Computed values

Formula  Symmetry  Functional  Result
La3YAl8  R3m  r2SCAN  imaginary part of the dielectric constant due to interband transitions at 0.5 eV 64; imaginary part of the dielectric constant due to interband transitions at 0.75 eV 64; imaginary part of the dielectric constant due to interband transitions at 1 eV 48; imaginary part of the dielectric constant due to interband transitions at 1.25 eV 37; imaginary part of the dielectric constant due to interband transitions at 1.5 eV 38; imaginary part of the dielectric constant due to interband transitions at 2 eV 26
cubic FeS2  -  r2SCAN  average Bader volume per Fe atom 9.2 Å³; average Bader volume per S atom 15.1 Å³
Ca2ZrN2  P-3m1, no. 164  r2SCAN+rVV10  energy barrier for interlayer sliding 1.94 meV/Å²; sliding energy barrier (higher value if there are two interlayer gaps) 1.94 meV/Å²
Li4CoSnO6  C2, no. 5  r2SCAN+U shifted to the HSE06 gap  n∞ 2.14; clamped-ion dielectric permittivity ε(∞) 4.57; optical constant n at 589 nm 2.26; Δn(λ → ∞) 0.109; double refraction for 589 nm light 0.135; Abbe's number 11